r2SCAN gives monoclinic Al5Sb3Te3 (111) [Cm] (remark: may be polar) a γ_surf of 0.60 J m⁻².
r2SCAN predicts that trigonal Bi2Li3Sc (01-11) [P-3m1] has a γ_surf of 0.46 J m⁻².